First-principles data

MgCd3Te4 (P-43m, #215), H at an interstitial site, defect formation energy minimized over growth conditions by r2SCAN+rVV10 with HSE06 band edges → ΔE_f(q = +1) with the Fermi energy at the VBM 1.08 eV, ΔE_f(q = 0) with the Fermi energy at the VBM 2.65 eV, ΔE_f(q = -1) with the Fermi energy at the VBM 3.37 eV
Ca3BN3 (P4/mmm, #123), H at an interstitial site, defect formation energy minimized over growth conditions by r2SCAN with HSE06 band edges (remark: further charges may be stable) → ΔE_f(q = +1) with the Fermi energy at the VBM -0.45 eV, ΔE_f(q = -1) with the Fermi energy at the VBM 1.91 eV, ΔE_f(q = -2) with the Fermi energy at the VBM 3.90 eV, ΔE_f(q = -3) with the Fermi energy at the VBM 5.45 eV
GeSiO4 (P3_121, #152), Si on the Ge site, defect formation energy minimized over growth conditions by r2SCAN with HSE06 band edges (remark: Its formation energy is below zero at every Fermi level, so either the crystal takes up this defect in bulk, or a competing phase that would limit it isn't listed) → ΔE_f(q = 0) with the Fermi energy at the VBM -0.37 eV
β-GaS, H at an interstitial site, defect formation energy minimized over growth conditions by r2SCAN+rVV10 with HSE06 band edges → ΔE_f(q = +1) with the Fermi energy at the VBM 0.83 eV, ΔE_f(q = 0) with the Fermi energy at the VBM 2.29 eV, ΔE_f(q = -1) with the Fermi energy at the VBM 3.18 eV
Zn2SiO4 phase II, F atom occupying an O lattice site, defect formation energy minimized over growth conditions by r2SCAN with HSE06 band edges (remark: further charges may be stable) → ΔE_f(q = +1) with the Fermi energy at the VBM -2.48 eV, ΔE_f(q = -1) with the Fermi energy at the VBM 6.82 eV
Dy2OS2 (Pnma, #62), Cl atom occupying a S lattice site, 4c site at fractional coordinates (0.32, 0.25, 0.55), growth optimized for forming this defect by r2SCAN with HSE06 band edges (remark: further charges may be stable) → ΔE_f(q = +1) with the Fermi energy at the VBM -2.10 eV
NaPr(SeO4)2 (P-1, #2), Ho atom occupying a Pr lattice site, host decomposition products as atomic reservoirs by r2SCAN with HSE06 band edges → ΔE_f(q = 0) with the Fermi energy at the VBM 0.48 eV, ΔE_f(q = -2) with the Fermi energy at the VBM 8.74 eV
Cu2SiTe3 (Cc, #9), native Te interstitial, defect formation energy minimized over growth conditions by r2SCAN+rVV10 with HSE06 band edges (remark: further charges may be stable) → ΔE_f(q = 0) with the Fermi energy at the VBM 2.60 eV, ΔE_f(q = -2) with the Fermi energy at the VBM 4.12 eV
AgZnGaTe3 (Cm, #8), Te vacancy defect, 2a site at x = 0.5, y = 0, z = 0.73, growth conditions giving the lowest defect formation energy by r2SCAN+rVV10 with HSE06 band edges → ΔE_f(q = +2) with the Fermi energy at the VBM 2.21 eV, ΔE_f(q = +1) with the Fermi energy at the VBM 2.54 eV, ΔE_f(q = 0) with the Fermi energy at the VBM 1.77 eV, ΔE_f(q = -1) with the Fermi energy at the VBM 2.35 eV, ΔE_f(q = -2) with the Fermi energy at the VBM 3.10 eV
alpha-GaF3, Sn atom occupying a Ga lattice site, defect formation energy minimized over growth conditions by r2SCAN with HSE06 band edges → ΔE_f(q = +1) with the Fermi energy at the VBM -4.84 eV, ΔE_f(q = 0) with the Fermi energy at the VBM 1.61 eV, ΔE_f(q = -1) with the Fermi energy at the VBM 8.20 eV
hexagonal Y2O3 (P-3m1, #164), C atom occupying an O lattice site, 1a site at x = 0, y = 0, z = 0, growth conditions giving the lowest defect formation energy by r2SCAN with HSE06 band edges (remark: further charges may be stable) → ΔE_f(q = +4) with the Fermi energy at the VBM -7.29 eV, ΔE_f(q = +3) with the Fermi energy at the VBM -4.83 eV, ΔE_f(q = +2) with the Fermi energy at the VBM -2.46 eV, ΔE_f(q = +1) with the Fermi energy at the VBM 0.24 eV, ΔE_f(q = 0) with the Fermi energy at the VBM 2.95 eV, ΔE_f(q = -1) with the Fermi energy at the VBM 5.68 eV
CaMgGe (Pnma, #62), Ca vacancy defect, defect formation energy minimized over growth conditions by r2SCAN with HSE06 band edges → ΔE_f(q = 0) with the Fermi energy at the VBM 1.14 eV, ΔE_f(q = -1) with the Fermi energy at the VBM 1.14 eV, ΔE_f(q = -2) with the Fermi energy at the VBM 1.17 eV
BaAl(BO3)F2 (P-62c, #190), B vacancy defect, defect formation energy minimized over growth conditions by r2SCAN with HSE06 band edges → ΔE_f(q = +2) with the Fermi energy at the VBM 0.39 eV, ΔE_f(q = +1) with the Fermi energy at the VBM 2.09 eV, ΔE_f(q = 0) with the Fermi energy at the VBM 5.28 eV, ΔE_f(q = -1) with the Fermi energy at the VBM 8.07 eV, ΔE_f(q = -2) with the Fermi energy at the VBM 12.19 eV
Ag2PSe3 (P2_12_12_1, #19), S atom occupying a Se lattice site, 4a site at x = 0.24, y = 0.2, z = 0.79, growth conditions giving the lowest defect formation energy by r2SCAN with HSE06 band edges (remark: further charges may be stable) → ΔE_f(q = 0) with the Fermi energy at the VBM 0.05 eV, ΔE_f(q = -1) with the Fermi energy at the VBM 1.87 eV, ΔE_f(q = -2) with the Fermi energy at the VBM 3.56 eV
CdGaPS (R3m, #160), Cd vacancy defect, defect formation energy minimized over growth conditions by r2SCAN with HSE06 band edges (remark: further charges may be stable) → ΔE_f(q = -2) with the Fermi energy at the VBM 3.83 eV
Li8PbO6 (R-3, #148), O vacancy defect, defect formation energy minimized over growth conditions by r2SCAN with HSE06 band edges (remark: further charges may be stable) → ΔE_f(q = +2) with the Fermi energy at the VBM -1.88 eV, ΔE_f(q = +1) with the Fermi energy at the VBM 0.14 eV, ΔE_f(q = 0) with the Fermi energy at the VBM 2.35 eV
Cu2GeS3 (Imm2), Ge on S's site, site 2b at 0 0.5 0.26, in the growth that favours it most by r2SCAN with HSE06 band edges (remark: further charges may be stable) → ΔE_f(q = 0) with the Fermi energy at the VBM 0.75 eV, ΔE_f(q = -1) with the Fermi energy at the VBM 1.58 eV, ΔE_f(q = -2) with the Fermi energy at the VBM 2.68 eV
Ti2Rh2SbAs (Pm, #6), Sn atom occupying an As lattice site, 1b position, fractional coordinates 0.62, 0.5, 0.37, optimal growth conditions for forming the defect by r2SCAN with HSE06 band edges → ΔE_f(q = 0) with the Fermi energy at the VBM 0.51 eV, ΔE_f(q = -1) with the Fermi energy at the VBM 0.53 eV
MgHgSi2P4 (I-4, #82), O atom occupying a P lattice site, defect formation energy minimized over growth conditions by r2SCAN with HSE06 band edges (remark: further charges may be stable) → ΔE_f(q = +1) with the Fermi energy at the VBM 1.18 eV, ΔE_f(q = 0) with the Fermi energy at the VBM 2.57 eV, ΔE_f(q = -1) with the Fermi energy at the VBM 3.85 eV, ΔE_f(q = -2) with the Fermi energy at the VBM 6.21 eV, ΔE_f(q = -3) with the Fermi energy at the VBM 8.76 eV
AgIn5Se8 (P-42m), Tb on Ag's site, in the growth that favours it most by r2SCAN+rVV10 with HSE06 band edges (remark: further charges may be stable) → ΔE_f(q = +2) with the Fermi energy at the VBM -0.22 eV, ΔE_f(q = +1) with the Fermi energy at the VBM 0.90 eV, ΔE_f(q = 0) with the Fermi energy at the VBM 2.06 eV
NbS3-I (P-1), Se on S's site, site 2i at 0.38 0.38 0.19, in the growth that favours it most by r2SCAN+rVV10 with HSE06 band edges (remark: further charges may be stable) → ΔE_f(q = 0) with the Fermi energy at the VBM 0.19 eV, ΔE_f(q = -1) with the Fermi energy at the VBM 1.70 eV, ΔE_f(q = -2) with the Fermi energy at the VBM 2.71 eV
ZrS2 (P6_3mc, #186), Zr vacancy defect, defect formation energy minimized over growth conditions by r2SCAN+rVV10 with HSE06 band edges → ΔE_f(q = +2) with the Fermi energy at the VBM 2.40 eV, ΔE_f(q = +1) with the Fermi energy at the VBM 3.01 eV, ΔE_f(q = 0) with the Fermi energy at the VBM 3.23 eV, ΔE_f(q = -1) with the Fermi energy at the VBM 4.79 eV, ΔE_f(q = -2) with the Fermi energy at the VBM 5.59 eV, ΔE_f(q = -3) with the Fermi energy at the VBM 7.68 eV
Ca4Al2Si2O11 (C2, #5), P atom occupying a Si lattice site, defect formation energy minimized over growth conditions by r2SCAN with HSE06 band edges → ΔE_f(q = +1) with the Fermi energy at the VBM -2.79 eV, ΔE_f(q = -1) with the Fermi energy at the VBM 6.88 eV, ΔE_f(q = -2) with the Fermi energy at the VBM 12.37 eV, ΔE_f(q = -3) with the Fermi energy at the VBM 17.30 eV
Ag2GeTeS2 (Imm2, #44), Te vacancy defect, defect formation energy minimized over growth conditions by r2SCAN+rVV10 with HSE06 band edges (remark: further charges may be stable) → ΔE_f(q = +2) with the Fermi energy at the VBM 1.88 eV, ΔE_f(q = +1) with the Fermi energy at the VBM 1.99 eV, ΔE_f(q = -2) with the Fermi energy at the VBM 3.32 eV
AgSnO(PO4) (C2/c, #15), native O interstitial, host decomposition products as atomic reservoirs by r2SCAN with HSE06 band edges (remark: further charges may be stable) → ΔE_f(q = -1) with the Fermi energy at the VBM 4.81 eV, ΔE_f(q = -2) with the Fermi energy at the VBM 6.96 eV
MgIn2SnAs4 (I-42m, #121), Al atom occupying a Sn lattice site, defect formation energy minimized over growth conditions by r2SCAN+rVV10 with HSE06 band edges → ΔE_f(q = 0) with the Fermi energy at the VBM 1.00 eV, ΔE_f(q = -1) with the Fermi energy at the VBM 1.03 eV
Ca4Nb2O9 (P2_1/c, #14), native O interstitial, defect formation energy minimized over growth conditions by r2SCAN with HSE06 band edges (remark: further charges may be stable) → ΔE_f(q = 0) with the Fermi energy at the VBM 2.05 eV, ΔE_f(q = -1) with the Fermi energy at the VBM 4.93 eV, ΔE_f(q = -2) with the Fermi energy at the VBM 7.42 eV
Ca3AlP3 (Pnma), Al vacancy, in the growth that favours it most by r2SCAN with HSE06 band edges (remark: further charges may be stable) → ΔE_f(q = -3) with the Fermi energy at the VBM 4.70 eV
B-Ta2O5 (C2/c), interstitial Si, in the growth that favours it most by r2SCAN with HSE06 band edges (remark: further charges may be stable) → ΔE_f(q = +4) with the Fermi energy at the VBM -13.12 eV, ΔE_f(q = +3) with the Fermi energy at the VBM -9.42 eV
Bi2In4S9 (P-3c1, #165), Bi vacancy defect, defect formation energy minimized over growth conditions by r2SCAN with HSE06 band edges (remark: further charges may be stable) → ΔE_f(q = +3) with the Fermi energy at the VBM 0.17 eV, ΔE_f(q = +1) with the Fermi energy at the VBM 0.74 eV, ΔE_f(q = -1) with the Fermi energy at the VBM 2.31 eV, ΔE_f(q = -3) with the Fermi energy at the VBM 4.06 eV
BiB2O4F (P3_2, #145), native F interstitial, defect formation energy minimized over growth conditions by r2SCAN with HSE06 band edges → ΔE_f(q = 0) with the Fermi energy at the VBM 3.10 eV, ΔE_f(q = -1) with the Fermi energy at the VBM 4.34 eV
Zn2SnSe4 (I-4), Al on Zn's site, site 2c at 0 0.5 0.25, in the growth that favours it most by r2SCAN+rVV10 with HSE06 band edges → ΔE_f(q = +1) with the Fermi energy at the VBM -0.81 eV, ΔE_f(q = 0) with the Fermi energy at the VBM 0.94 eV